Q: What does GGA-PBEsol give for NbW2Mo3Co7 (R3m) (-2.4% biaxial strain in the (0001) plane)?
A: The volume is 12.1 Å³ per atom.

Q: What does BEEF-vdW give for NbRuCo2 (P4/mmm)?
A: The density of states within about 0.2 eV of the Fermi level is 1.087 states/eV per atom, the mean Fermi velocity is 3.156 10⁵ m/s, the shear modulus (Hill average) is 120.9 GPa, the Young's modulus (Hill average) is 309.7 GPa, the elastic constant C11 is 338.7 GPa and the elastic constant C12 is 208.7 GPa.

Q: What does r2SCAN with the coupling to phonons give for Ni3H2Se (P4/nmm)?
A: The Sommerfeld coefficient γ in r2SCAN is 14.17 mJ/(mol K²).

Task: estimate the HSE result for Ca2SbH (P4/nmm).
Answer: theoretical band gap 1.00 eV

Q: What does r2SCANh give for rhombohedral perovskite BiAlO3 (remark: without LO-TO splitting)?
A: The top optical phonon is 760 cm⁻¹.

Task: estimate the HSE result for the MgZn3O4 (0 1 0) surface (Cmcm) (7.8 Å film).
Answer: surface ionization energy 5.18 eV

Q: What does r²SCAN give for NaGaSTe (Cc) (on the lattice of AgGaSTe)?
A: The lowest optical phonon at the zone centre (negative if imaginary) is 32.57 cm⁻¹.

Task: estimate the r²SCAN result for BaFeZnGa2 (P4/mmm).
Answer: colour CIELAB (L*) 76, colour CIELAB (a*) 3, colour CIELAB (b*) -2 and colour CIELAB (C*) 4